First-principles data

- Ba1 Cl2 Cu2 O6 Te2 (space group P2_1, #4): HSE06 calculated band gap 3.38 eV
- Ir1 Li3 O4 (space group C2/m, #12): HSE06 calculated band gap 2.24 eV
- Y3MgAs3Te (space group I-43m): HSE06 (remark: without spin-orbit coupling) calculated band gap 0.19 eV
- Ni1 P3 Sr2 Zn2 (space group P6_3/mmc, #194): HSE06 calculated band gap 0.00 eV
- Cl1 H6 N2 Rb1 (space group Ibam, #72): HSE06 calculated band gap 6.09 eV
- Al1 Au7 (space group Fm-3m, #225): r2SCAN calculated band gap 0.00 eV
- C5H6N4O4 (space group P21/c): r2SCAN+rVV10 calculated band gap 3.47 eV
- Pb3 S3 Se2 Zn2 (space group R-3m, #166): r2SCAN calculated band gap 0.33 eV